Calculated properties

Formula; Symmetry; System; Theory; Remark; Result
monoclinic MoAsO₄; Cc; -; r2SCAN+U; the magnetic order is undecided; total magnetic moment per atom 0.17 μ_B/atom
tetragonal NbBi; P4/nmm; -; phonons alone in r2SCAN, at 300 K; -; electron MFP at 300 K from r²SCAN 5.0 nm
Sr2CeTa2N6; I4/mmm; -; DFT (r2SCAN); -; "shear modulus μ 79.2 GPa; elastic modulus 203 GPa; Poisson ratio 0.28; mass per unit volume 7.71 g/cm3; bulk modulus under hydrostatic loading 153 GPa; universal anisotropy index A^U 0.51"
triclinic KAlAs₂O₇; P-1; 300 K; DFT (r2SCAN); -; "intragrain lattice thermal conductivity along a for a grain size of 100 nm 1.9 W/mK; intragranular κ_lat along the b axis (grain size 100 nm) 2.1 W/mK; intragranular κ_lat along the c axis (grain size 100 nm) 1.8 W/mK"
orthorhombic Co₃Zn₅; Cmmm; -; DFT (r2SCAN); -; formation enthalpy 0.00 eV/atom
rhombohedral Pb₄GeS₂Se₃; R-3m; biaxial ε∥ = -0.5%, (11-20) plane; SevenNet-l3i5 (machine-learned potential); -; "E_strain 0.374 meV atom⁻¹; average in-plane stress (σxx + σyy)/2 (tensile > 0) -0.440 GPa"
trigonal SrNiTeO₆; P312; -; r2SCAN+U; -; "shortest Ni–O bond length 1.87 Å; shortest Te–O bond length 1.93 Å; shortest Sr–O bond length 2.52 Å"
monoclinic ScPSe₄; C2/m; 600 K; r2SCAN+rVV10; -; "intragrain lattice thermal conductivity along a for a grain size of 100 nm 1.4 W/mK; intragranular κ_lat along the b axis (grain size 100 nm) 0.74 W/mK; intragranular κ_lat along the c axis (grain size 100 nm) 0.31 W/mK"
(NH4)2VOF4; Pna21; -; r2SCAN+U+rVV10 shifted to the HSE06 gap; -; "static refractive index n(0) 1.58; electronic contribution to the dielectric constant 2.48; real part of the complex refractive index at 589 nm 1.59; double refraction at long wavelengths 0.046; birefringence (λ = 589 nm) 0.050; Abbe number 53"
triclinic C₈H₁₁BF₄N₆O₂; P-1; -; r2SCAN+rVV10; -; calculated minimum direct band gap 3.27 eV
triclinic SrMgMn(PO₄)₂; P-1; -; r2SCAN+U; -; mean atomic volume 12.1 Å^3/atom
monoclinic Tl₂DyScS₄; P2/m; -; DFT (r2SCAN); 4f levels left out; "energy above the convex hull 12 meV atom⁻¹; mass per unit volume 6.25 g/cm3; formation enthalpy with spin-orbit coupling -1.619 eV/atom"
wurtzite ZnO; P6₃mc; fluorine-tin pair (F_{O}–Sn_{Zn}); DFT (r2SCAN); -; "ΔE relative to the closest pair (lowest found, q = +3, d = 3.23 Å) -0.32 eV; ΔE relative to the closest pair (lowest found, q = +3, d = 3.79 Å) -0.46 eV; ΔE relative to the closest pair (lowest found, q = +3, d = 4.57 Å) -0.53 eV"
cubic Cs₃Eu₄Cl₁₂; Im-3; -; r2SCAN+rVV10; -; "principal EFG component Vzz at the Cs site -3.99 ×10²¹ V/m²; cesium electric field gradient (EFG) asymmetry parameter 0.64; magnitude of the Cs quadrupole coupling constant 0.331 MHz; highest ν_NQR(Cs) 0.068 MHz; principal EFG component Vzz at the Eu site 4.23 ×10²¹ V/m²; europium electric field gradient (EFG) asymmetry parameter 0.00"
ilmenite-type ZnTiO₃; R-3; -; DFT (r2SCAN); -; "r2SCAN-BTE κl ∥ a at 300 K 6.45 W/mK; r2SCAN lattice thermal conductivity κL in the b direction at 300 K from the phonon Boltzmann equation 6.45 W/mK; κL along c at 300 K (r2SCAN-BTE) 5.37 W/mK; mean free path above which phonons carry half of the heat at 300 K (Boltzmann transport, r²SCAN) 34.0 nm; r2SCAN-BTE orientationally averaged lattice thermal conductivity at 300 K in the isotopically pure limit 6.14 W/mK; four-phonon contribution to the total scattering rate of heat-carrying phonons at 300 K (BTE, r2SCAN) 13.1 %"
tetragonal CaAl₁₂; I4/mmm; -; DFT (r2SCAN); -; "mean Bader atomic volume of calcium 14.3 Å3; mean Bader atomic volume of aluminum 17.9 Å3"